Calculated properties

V3SiC (Cmcm), (010) surface, ending in 2 V over V by DFT-r2SCAN → E_vac − EF 4.21 eV
Sr2Cd15Sn2 (R-3m), (10-11) surface by DFT-r2SCAN → E_vac − EF 3.78 eV